Simulation summary

| formula | symmetry | theory | result |
|---|---|---|---|
| Ba3 Bi2 Mg1 O9 | P-3m1 | DFT (r2SCAN) | mean Bader basin volume (Ba) 22.5 Å³; mean Bader basin volume (Bi) 12.0 Å³; mean Bader basin volume (Mg) 4.7 Å³; mean Bader basin volume (O) 13.9 Å³ |
| monoclinic Rb₂KInF₆ | - | DFT (r2SCAN) | mean Bader basin volume (Rb) 26.9 Å³; mean Bader basin volume (K) 18.6 Å³; mean Bader basin volume (In) 11.1 Å³; mean Bader basin volume (F) 17.4 Å³ |
| Mo1 Pt4 V1 | Pmmm | DFT (r2SCAN) | mean Bader basin volume (V) 9.5 Å³; mean Bader basin volume (Mo) 12.4 Å³; mean Bader basin volume (Pt) 16.8 Å³ |
| F9 Fr3 Hg2 | P-3m1 | DFT (r2SCAN) | mean Bader basin volume (Fr) 38.1 Å³; mean Bader basin volume (Hg) 15.5 Å³; mean Bader basin volume (F) 16.1 Å³ |
| Ga5 Pd5 Y2 | Pmmm | DFT (r2SCAN) | mean Bader basin volume (Y) 16.0 Å³; mean Bader basin volume (Pd) 19.1 Å³; mean Bader basin volume (Ga) 16.2 Å³ |
| Ba2 In1 Zn2 | Cmmm | DFT (r2SCAN) | mean Bader basin volume (Ba) 30.4 Å³; mean Bader basin volume (Zn) 28.5 Å³; mean Bader basin volume (In) 45.0 Å³ |
| Au3 Br3 O1 Rb8 | R-3m | r2SCAN+rVV10 | mean Bader basin volume (Rb) 29.3 Å³; mean Bader basin volume (Au) 51.4 Å³; mean Bader basin volume (O) 22.4 Å³; mean Bader basin volume (Br) 47.6 Å³ |
| BaPtPuO6 | P-31c | DFT (r2SCAN) | mean Bader basin volume (Ba) 26.4 Å³; mean Bader basin volume (Pt) 12.6 Å³; mean Bader basin volume (Pu) 14.1 Å³; mean Bader basin volume (O) 15.4 Å³ |